First-principles data

At the r²SCAN level, ordered W0.5Mo0.5O3 [R3m, rhombohedral] shows an electron DOS mass m_de of 3.5 mₑ, an effective density of states in the conduction band at 300 K of 1.7e+20 per cm³, a gap to the next-higher conduction band of 0.00 eV, a hole effective mass m_h* of 2.0 mₑ, a m_h* (DOS) of 4.3 mₑ and a N_v at 300 K of 2.2e+20 per cm³.
According to r2SCAN+rVV10, RbZnScSe3 [Cmcm] has an electron DOS mass m_de of 1.9 mₑ, an effective density of states in the conduction band at 300 K of 6.7e+19 per cm³, a gap to the next-higher conduction band of 0.04 eV, a hole effective mass m_h* of 0.56 mₑ, a m_h* (DOS) of 0.95 mₑ and a N_v at 300 K of 2.3e+19 per cm³.
According to r²SCAN, AgPmS3Sr [P21/m, monoclinic] has an electron DOS mass m_de of 0.67 mₑ, an effective density of states in the conduction band at 300 K of 1.4e+19 per cm³, a gap to the next-higher conduction band of 0.48 eV, a hole effective mass m_h* of 1.3 mₑ, a m_h* (DOS) of 3.5 mₑ and a N_v at 300 K of 1.7e+20 per cm³.
At the r2SCAN+rVV10 level, AgBaSeTe2Y [Cmcm, orthorhombic] shows an electron DOS mass m_de of 0.57 mₑ, an effective density of states in the conduction band at 300 K of 1.1e+19 per cm³, a gap to the next-higher conduction band of 0.33 eV, a hole effective mass m_h* of 0.50 mₑ, a m_h* (DOS) of 0.56 mₑ and a N_v at 300 K of 1e+19 per cm³.
At the r2SCAN+rVV10 level, AgCl3Pd [C2/m, monoclinic] shows an electron DOS mass m_de of 2.6 mₑ, an effective density of states in the conduction band at 300 K of 1.1e+20 per cm³, a gap to the next-higher conduction band of 0.46 eV, a hole effective mass m_h* of 2.3 mₑ, a m_h* (DOS) of 5.2 mₑ and a N_v at 300 K of 3e+20 per cm³.
According to r²SCAN, Y2Si(PO4)2(P2O7) [P21212] has an electron DOS mass m_de of 0.56 mₑ, an effective density of states in the conduction band at 300 K of 1e+19 per cm³, a gap to the next-higher conduction band of 0.42 eV, a hole effective mass m_h* of 4.0 mₑ, a m_h* (DOS) of 5.6 mₑ and a N_v at 300 K of 3.4e+20 per cm³.
At the r²SCAN level, ordered CaZr0.5Ti0.5GeO5 [P-1, triclinic] shows an electron DOS mass m_de of 5.3 mₑ, an effective density of states in the conduction band at 300 K of 3.1e+20 per cm³, a gap to the next-higher conduction band of 0.27 eV, a hole effective mass m_h* of 2.9 mₑ, a m_h* (DOS) of 4.6 mₑ and a N_v at 300 K of 2.5e+20 per cm³.
According to r2SCAN+rVV10, As2Se4Sn [R-3m, rhombohedral] has an electron DOS mass m_de of 0.23 mₑ, an effective density of states in the conduction band at 300 K of 2.7e+18 per cm³, a gap to the next-higher conduction band of 0.58 eV, a hole effective mass m_h* of 0.32 mₑ, a m_h* (DOS) of 1.6 mₑ and a N_v at 300 K of 5.2e+19 per cm³.
According to r2SCAN+rVV10, CaCl8Na2Os [P2/m, monoclinic] has an electron DOS mass m_de of 14 mₑ, an effective density of states in the conduction band at 300 K of 1.3e+21 per cm³, an energy separation to the next conduction band of the same spin of 0.02 eV, a hole effective mass m_h* of 39 mₑ, a m_h* (DOS) of 13 mₑ and a N_v at 300 K of 1.2e+21 per cm³.
At the r²SCAN level, Cu3ScSe3 [R-3] shows an electron DOS mass m_de of 3.7 mₑ, an effective density of states in the conduction band at 300 K of 1.8e+20 per cm³, a gap to the next-higher conduction band of 0.06 eV, a hole effective mass m_h* of 0.52 mₑ, a m_h* (DOS) of 1.1 mₑ and a N_v at 300 K of 2.7e+19 per cm³.
According to r2SCAN+U, PbInCrF6 [P-31c] has an electron DOS mass m_de of 2.0 mₑ, an effective density of states in the conduction band at 300 K of 7.2e+19 per cm³, an energy separation to the next conduction band of the same spin of 0.19 eV, an energy distance to the bottom of the conduction band of opposite spin of 0.17 eV, a hole effective mass m_h* of 4.3 mₑ and a m_h* (DOS) of 4.5 mₑ.
At the r²SCAN level, Bi4La2O9 [C2, monoclinic] shows an electron DOS mass m_de of 2.8 mₑ, an effective density of states in the conduction band at 300 K of 1.2e+20 per cm³, a gap to the next-higher conduction band of 0.75 eV, a hole effective mass m_h* of 2.3 mₑ, a m_h* (DOS) of 4.7 mₑ and a N_v at 300 K of 2.5e+20 per cm³.
At the r²SCAN level, Cu2Ga2TeS3 [C2] shows an electron DOS mass m_de of 0.16 mₑ, an effective density of states in the conduction band at 300 K of 1.6e+18 per cm³, a gap to the next-higher conduction band of 1.25 eV, a hole effective mass m_h* of 0.66 mₑ, a m_h* (DOS) of 0.81 mₑ and a N_v at 300 K of 1.8e+19 per cm³.
According to r2SCAN+U+rVV10, KMn2PdBr8 [P-1] has an electron DOS mass m_de of 3.4 mₑ, an effective density of states in the conduction band at 300 K of 1.6e+20 per cm³, an energy separation to the next conduction band of the same spin of 0.16 eV, a hole effective mass m_h* of 9.2 mₑ, a m_h* (DOS) of 9.1 mₑ and a N_v at 300 K of 6.9e+20 per cm³.
According to r²SCAN, FN3Pa2 [C2/m, monoclinic] has an electron DOS mass m_de of 12 mₑ, an effective density of states in the conduction band at 300 K of 1e+21 per cm³, a gap to the next-higher conduction band of 0.01 eV, a hole effective mass m_h* of 1.6 mₑ, a m_h* (DOS) of 5.3 mₑ and a N_v at 300 K of 3e+20 per cm³.
According to r2SCAN+rVV10, AmCl6Fr [R-3m, rhombohedral] has an electron DOS mass m_de of 5.3 mₑ, an effective density of states in the conduction band at 300 K of 3e+20 per cm³, an energy separation to the next conduction band of the same spin of 0.04 eV, a hole effective mass m_h* of 4.6 mₑ, a m_h* (DOS) of 8.2 mₑ and a N_v at 300 K of 5.9e+20 per cm³.